monoclinic HfTiNb<sub>2</sub>N<sub>4</sub> (space group P2/m, monoclinic); DFT-PBE; unit cell volume: 85.62 Å³; number of formula units Z: 1
rhombohedral RbNaO<sub>8</sub>I<sub>2</sub> (space group R-3m, rhombohedral); DFT-PBEsol; unit cell volume (hexagonal axes, 36 atoms): 629.3 Å³
Ag2GeO3 (space group Cmc21); DFT-r2SCAN; unit cell volume (24 atoms): 342.5 Å³
orthorhombic LaSbO<sub>4</sub> (space group Cmc2<sub>1</sub>, orthorhombic); DFT (LDA); unit cell volume (Z = 4): 318.1 Å³; volume per atom: 13.26 Å³
orthorhombic LiNO2 (space group Imm2); r2SCAN+D4; unit cell volume (8 atoms): 79.60 Å³
Pt4Ag (space group I4/m); DFT-r2SCAN; unit cell volume: 156.0 Å³; number of formula units Z: 2; volume per atom: 15.60 Å³
orthorhombic VFe<sub>2</sub>SnPb<sub>2</sub> (space group Amm2, orthorhombic); DFT-r2SCAN; unit cell volume (Z = 2): 244.1 Å³
orthorhombic Ti<sub>5</sub>Ga (space group Cmmm, orthorhombic); PET-OMat-S (machine-learned potential); unit cell volume (Z = 2): 200.9 Å³
monoclinic ZrSnSe<sub>4</sub> (space group C2/m, monoclinic); r2SCAN+D3(BJ); unit cell volume (Z = 2): 313.2 Å³
monoclinic BaCdGeS<sub>4</sub> (space group P2<sub>1</sub>/m, monoclinic); DFT-r2SCAN; unit cell volume (14 atoms): 354.8 Å³
rhombohedral Li<sub>3</sub>Pd<sub>3</sub>Tl<sub>2</sub> (space group R3m, rhombohedral); DFT-r2SCAN; unit cell volume (hexagonal axes, Z = 3): 393.1 Å³
Se2S (space group C2); rVV10 (remark: doubtful: it relaxed to a cell whose proportions differ from the given one's by over 8%); unit cell volume: 154.9 Å³; number of atoms in the cell: 6
monoclinic Pd<sub>5</sub>Te<sub>4</sub> (space group C2, monoclinic); r2SCAN+rVV10; unit cell volume (18 atoms): 410.8 Å³; volume per atom: 22.82 Å³
cubic Ti<sub>7</sub>NbN<sub>8</sub> (space group Fm-3m, cubic); DFT-r2SCAN; unit cell volume (Z = 4): 617.6 Å³
TaTi3Ge4Si4 (space group C2); PET-OMat-S (machine-learned potential); unit cell volume: 366.2 Å³; number of atoms in the cell: 24
tetragonal AuI<sub>2</sub>Cl (space group P-42<sub>1</sub>m, tetragonal); r2SCAN+rVV10; unit cell volume: 527.8 Å³; number of formula units Z: 4
cubic Zn<sub>7</sub>N<sub>4</sub>I<sub>2</sub> (space group F-43m, cubic); DFT-PBE; unit cell volume (52 atoms): 952.1 Å³
hcp Ti; DFT-PBEsol; unit cell volume (2 atoms): 33.46 Å³
SnTe2 (space group P-3m1); PBE+D3(BJ); unit cell volume: 91.00 Å³; number of atoms in the cell: 3
ZnCd5S2Te4 (space group P3m1); DFT-PBEsol; unit cell volume (Z = 1): 357.6 Å³
tetragonal SrCuNiP<sub>2</sub> (space group I-4m2, tetragonal); DFT-r2SCAN; unit cell volume (Z = 2): 158.2 Å³
tetragonal RbSrBi (space group P4/nmm, tetragonal); r2SCAN+rVV10; unit cell volume (Z = 2): 281.5 Å³
orthorhombic SnTiSi<sub>2</sub>O<sub>8</sub> (space group Cmmm, orthorhombic); rigid-ion Morse (force field); unit cell volume: 233.3 Å³; number of atoms in the cell: 24
trigonal La<sub>3</sub>Ag<sub>2</sub>Al (space group P-3m1, trigonal); PET-OMAD-S (machine-learned potential); unit cell volume: 159.5 Å³; number of formula units Z: 1